Simulation summary

| Crystal | Symmetry | Functional | Result |
|---|---|---|---|
| Au2GeSe2Te | Imm2 | GAM | cell volume V (Z = 2) 360.3 Å³ |
| Sc2Ti3Sn4 | P2_1/c, No. 14 | r2SCAN | unit cell volume 380.5 Å³; number of atoms in the cell 18 |